Q: What does HSE06 + SOC give for free holes in Mg2TiTa2N6 in C2/m?
A: The Seebeck coefficient S at T = 600 K and doping concentration 1e+18 cm⁻³ is 611 μV K⁻¹, the Seebeck coefficient S at T = 600 K and doping concentration 1e+19 cm⁻³ is 415 μV K⁻¹, the Seebeck coefficient S at T = 600 K and doping concentration 1e+20 cm⁻³ is 238 μV K⁻¹ and the Seebeck coefficient S at T = 600 K and doping concentration 1e+21 cm⁻³ is 116 μV K⁻¹.

Q: What does r2SCAN+U give for SrLaTiO4 in Aem2?
A: The 2p orbital population per O atom (occupied states) is 5.0 and the barycentre of the filled part of the O 2p band referenced to the valence band edge Ev is -4.89 eV.